SevenNet-0 (machine-learned potential) gives Y2Ir2Zn (space group Immm) a cell volume (Z = 2) of 204.4 Å³.
DFT-PBEsol gives La3SiC2O9F3 (space group Amm2) a volume of the unit cell (36 atoms) of 459.9 Å³ and a volume per atom of 12.78 Å³.
PBE+U predicts that NaBa3VO6 (space group R-3c) has a unit cell volume (hexagonal axes, Z = 6) of 1059 Å³.
SevenNet-0 (machine-learned potential) predicts that Y2SiS (space group I4_1/amd) has a conventional cell volume (16 atoms) of 370.8 Å³.
DFT (r2SCAN) gives Ba5CaTa36O96 (space group C2) a unit cell volume of 3605 Å³ and a number of formula units Z of 2.
DFT-PBE gives ZnIn2GeO6 (space group P-6m2) a cell volume V (10 atoms) of 126.0 Å³.
WC gives simple cubic Sb a unit cell volume of 28.76 Å³ and a number of atoms in the cell of 1.
hybrid DFT (HSE06) predicts that Cd2SiGeP3As (space group P1) has a unit cell volume (8 atoms) of 180.0 Å³ and a volume per atom of 22.50 Å³.
SevenNet-l3i5 (machine-learned potential) predicts that NaTiS2 (space group P-3m1) has a cell volume V (Z = 1) of 73.80 Å³.
SevenNet-0 (machine-learned potential) predicts that Zr6NiZn (space group Pm-3) has a unit cell volume (Z = 1) of 162.5 Å³.
DFT (r2SCAN) gives SiSe2 (space group I-42d) a cell volume (Z = 16) of 2522 Å³ and a volume per atom of 52.54 Å³.
DFT-PBEsol predicts that ZrMnZn2Cu2 (space group Imm2) has a cell volume of 167.5 Å³ and a number of atoms in the cell of 12.
DFT-PBEsol predicts that Hf4NbC4 (space group I4/m) has a cell volume V of 238.2 Å³ and a number of atoms in the cell of 18.
DFT (r2SCAN) gives In3N2As (space group I-4m2) a conventional cell volume of 230.5 Å³, a number of formula units Z of 2 and a volume per atom of 19.21 Å³.
DFT-PBEsol gives CsRbThPbS4 (space group P2/m) a unit cell volume of 241.1 Å³, a number of atoms in the cell of 8 and a volume per atom of 30.14 Å³.
DFT (r2SCAN) predicts that PbGd2Si2S8 (space group Cc) has a conventional cell volume (52 atoms) of 1210 Å³.
DFT-PBEsol predicts that W4Ta3ReSn4 (space group Amm2) has a unit-cell volume of 458.5 Å³ and a number of formula units Z of 2.
vdW-DF3-opt1 gives Hf2TiTe6 (space group P-3m1) a unit cell volume of 253.5 Å³, a number of atoms in the cell of 9 and a volume per atom of 28.16 Å³.
PET-MAD-S 1.6 (machine-learned potential) gives YNbO4 (space group I4_1/amd) a volume of the unit cell of 349.2 Å³, a number of atoms in the cell of 24 and a volume per atom of 14.55 Å³.
DFT-PBEsol gives CrIn (space group Fd-3m) a unit cell volume of 279.6 Å³ and a number of formula units Z of 8.
DFT (r2SCAN) predicts that Ti2AlB6 (space group P6/mmm) has a conventional cell volume (9 atoms) of 76.59 Å³.
hybrid DFT (HSE06) gives Cs2InBiI6 (space group R-3) a cell volume V (hexagonal axes) of 1508 Å³ and a number of atoms in the cell of 30.
rev-vdW-DF2 predicts that AlB2-type NbB2 has a volume of the conventional unit cell (3 atoms) of 27.90 Å³.
PET-MAD-S 1.6 (machine-learned potential) predicts that Zr2TaIr (space group P42/mmc) has a cell volume (Z = 2) of 149.9 Å³.
RPBE predicts that 4H-SiC has a unit cell volume of 85.51 Å³, a number of formula units Z of 4 and a volume per atom of 10.69 Å³.
PET-OMat-S (machine-learned potential) gives Zr2Co2Sn (space group P4/mbm) a unit cell volume of 170.8 Å³ and a number of atoms in the cell of 10.
MACE-MPA-0 (machine-learned potential) gives CsK2AsO4 (space group I-42m) a cell volume V (Z = 2) of 341.7 Å³ and a volume per atom of 21.35 Å³.
r2SCAN+U gives NiInO3 (space group Ibca) a cell volume of 907.2 Å³, a number of atoms in the cell of 80 and a volume per atom of 11.34 Å³.
DFT (r2SCAN) gives Ru5Pt (space group P-6m2) a volume of the unit cell (Z = 1) of 82.87 Å³.
MACE-MPA-0 (machine-learned potential) gives SnSiO4 (space group C2) a unit cell volume (24 atoms) of 450.1 Å³ and a volume per atom of 18.76 Å³.
DFT (LDA) predicts that PbAg2SiSTe3 (space group Cm) has a conventional cell volume of 436.4 Å³ and a number of atoms in the cell of 16.
DFT (r2SCAN) gives Ir2ZnGa (space group P4/mmm) a conventional cell volume (Z = 1) of 54.51 Å³.